Computed values

Task: estimate the r²SCAN result for HfV2 (I4122).
Answer: quadrupole coupling size (V) 5.14 MHz and highest NQR line (V) 1.06 MHz

Task: estimate the r²SCAN result for Mg2HfTaN4 (P2/m).
Answer: quadrupole coupling size (Ta) 402 MHz and highest NQR line (Ta) 81.8 MHz

Q: What does r²SCAN+U give for BaYCuCoO5 (P4/nmm)?
A: The quadrupole coupling size (Co) is 199 MHz and the highest NQR line (Co) is 42.6 MHz.

Q: What does r²SCAN give for TiTaZn4 (Pmmm)?
A: The quadrupole coupling size (Ta) is 3785 MHz and the highest NQR line (Ta) is 811 MHz.

Q: What does r²SCAN+U+rVV10 give for CsCaMnCl5 (C2/c)?
A: The quadrupole coupling size (Ca) is 3.03 MHz, the highest NQR line (Ca) is 0.640 MHz, the field gradient Vzz (Mn) is -1.69 ×10²¹ V/m², the field gradient's asymmetry (Mn) is 0.76, the quadrupole coupling size (Mn) is 13.5 MHz and the highest NQR line (Mn) is 3.72 MHz.

Q: What does r²SCAN give for MgNiAu2 (P4/mmm)?
A: The quadrupole coupling size (Ni) is 6.56 MHz and the highest NQR line (Ni) is 3.28 MHz.

Q: What does r²SCAN give for LaPdZnSi2 (I-4m2)?
A: The quadrupole coupling size (Pd) is 69.4 MHz, the highest NQR line (Pd) is 20.8 MHz, the field gradient Vzz (Zn) is -2.27 ×10²¹ V/m², the field gradient's asymmetry (Zn) is 0.00, the quadrupole coupling size (Zn) is 6.69 MHz and the highest NQR line (Zn) is 2.01 MHz.

Q: What does r²SCAN give for ordered CaMg0.5Zn1.5 (P63/mmc)?
A: The quadrupole coupling size (Mg) is 0.692 MHz, the highest NQR line (Mg) is 0.208 MHz, the field gradient Vzz (Zn) is 1.18 ×10²¹ V/m², the field gradient's asymmetry (Zn) is 0.25, the quadrupole coupling size (Zn) is 3.47 MHz and the highest NQR line (Zn) is 1.03 MHz.

Task: estimate the r²SCAN+rVV10 result for RbK3Tl4Br8 (R-3m).
Answer: quadrupole coupling size (K) 0.215 MHz and highest NQR line (K) 0.120 MHz

Q: What does r²SCAN give for KBaB5O9 (P21/c)?
A: The quadrupole coupling size (Ba) is 69.0 MHz and the highest NQR line (Ba) is 38.4 MHz.

Q: What does r²SCAN give for BiCuS3 (Pnma)?
A: The quadrupole coupling size (Cu) is 29.1 MHz and the highest NQR line (Cu) is 15.5 MHz.

Task: estimate the r²SCAN result for SrMgZn2 (Pnma).
Answer: quadrupole coupling size (Mg) 4.63 MHz and highest NQR line (Mg) 1.30 MHz

Task: estimate the r²SCAN result for BaSrTi2O6 (P4/mmm).
Answer: quadrupole coupling size (Sr) 3.15 MHz, highest NQR line (Sr) 0.525 MHz, field gradient Vzz (Ti) -0.083 ×10²¹ V/m², field gradient's asymmetry (Ti) 0.00, quadrupole coupling size (Ti) 0.495 MHz and highest NQR line (Ti) 0.106 MHz

Task: estimate the r²SCAN+rVV10 result for Cs2Sr2BiAs (P4mm).
Answer: quadrupole coupling size (Bi) 139 MHz, highest NQR line (Bi) 23.2 MHz, field gradient Vzz (As) 1.85 ×10²¹ V/m², field gradient's asymmetry (As) 0.00, quadrupole coupling size (As) 13.9 MHz and highest NQR line (As) 6.97 MHz

Q: What does r²SCAN give for Ge2ON2 (Cmc21)?
A: The quadrupole coupling size (O) is 7.49 MHz, the highest NQR line (O) is 2.19 MHz, the field gradient Vzz (N) is -7.83 ×10²¹ V/m², the field gradient's asymmetry (N) is 0.05, the quadrupole coupling size (N) is 3.87 MHz and the highest NQR line (N) is 2.95 MHz.

Q: What does r²SCAN+rVV10 give for K2AgNbS4 (Fddd)?
A: The quadrupole coupling size (S) is 8.42 MHz and the highest NQR line (S) is 4.27 MHz.

Q: What does r²SCAN give for La2NiPt3Sb4 (P-4m2)?
A: The quadrupole coupling size (Ni) is 2.67 MHz and the highest NQR line (Ni) is 1.34 MHz.

Q: What does r²SCAN give for Ca2In3Ge2 (Cmmm)?
A: The quadrupole coupling size (Ge) is 57.4 MHz and the highest NQR line (Ge) is 9.45 MHz.

Q: What does r²SCAN give for Cs2TaF7 (C2/c)?
A: The quadrupole coupling size (Ta) is 1440 MHz and the highest NQR line (Ta) is 284 MHz.

Q: What does r²SCAN give for Ba5Sr2Ca2 (P-3m1)?
A: The quadrupole coupling size (Ca) is 0.915 MHz and the highest NQR line (Ca) is 0.191 MHz.

Q: What does r²SCAN give for Mg2PtCu (P4/mmm)?
A: The quadrupole coupling size (Cu) is 5.34 MHz and the highest NQR line (Cu) is 2.67 MHz.

Q: What does r²SCAN+U give for NaNiAlF6 (P42nm)?
A: The quadrupole coupling size (Ni) is 2.58 MHz, the highest NQR line (Ni) is 1.34 MHz, the field gradient Vzz (Al) is -0.28 ×10²¹ V/m², the field gradient's asymmetry (Al) is 0.78, the quadrupole coupling size (Al) is 1.00 MHz and the highest NQR line (Al) is 0.275 MHz.

Task: estimate the r²SCAN result for Ce2MgCu2 (P4/mbm).
Answer: quadrupole coupling size (Cu) 28.1 MHz and highest NQR line (Cu) 14.5 MHz

Q: What does r²SCAN+rVV10 give for C18H12MnNO7 (P-1)?
A: The quadrupole coupling size (Mn) is 44.0 MHz and the highest NQR line (Mn) is 11.6 MHz.

Task: estimate the r²SCAN result for Nb6Mo2Ga (P-3m1).
Answer: quadrupole coupling size (Ga) 6.22 MHz and highest NQR line (Ga) 3.11 MHz

Q: What does r²SCAN give for ordered BiIn0.5Ga0.5O3 (P21/c)?
A: The quadrupole coupling size (In) is 60.2 MHz, the highest NQR line (In) is 9.61 MHz, the field gradient Vzz (Ga) is 0.99 ×10²¹ V/m², the field gradient's asymmetry (Ga) is 0.80, the quadrupole coupling size (Ga) is 4.08 MHz and the highest NQR line (Ga) is 2.25 MHz.

Q: What does r²SCAN+rVV10 give for SrZnBi2 (Pnma)?
A: The quadrupole coupling size (Zn) is 4.28 MHz and the highest NQR line (Zn) is 1.27 MHz.

Task: estimate the r²SCAN+rVV10 result for ZrGeTe3Se (Cmc21).
Answer: quadrupole coupling size (Ge) 56.6 MHz, highest NQR line (Ge) 9.42 MHz, field gradient Vzz (Se) 37.6 ×10²¹ V/m² and field gradient's asymmetry (Se) 0.08

Q: What does r²SCAN+rVV10 give for Ba2CdS2I2 (I4/mmm)?
A: The quadrupole coupling size (I) is 55.4 MHz and the highest NQR line (I) is 16.6 MHz.

Task: estimate the r²SCAN result for Y2HfNbN4 (P2/m).
Answer: quadrupole coupling size (Nb) 13.6 MHz and highest NQR line (Nb) 2.11 MHz

Task: estimate the r²SCAN+rVV10 result for MnRuSb6 (C2/m).
Answer: quadrupole coupling size (Ru) 14.2 MHz and highest NQR line (Ru) 3.90 MHz

Q: What does r²SCAN give for BaAu(HF2)F4 (P-1)?
A: The quadrupole coupling size (H) is 0.046 MHz and the highest NQR line (H) is 0.035 MHz.